DFT results

According to rVV10, rhombohedral C1 O1 Se1 (R3m, #160) (keeping the COS lattice) has a B_0 of 17 GPa.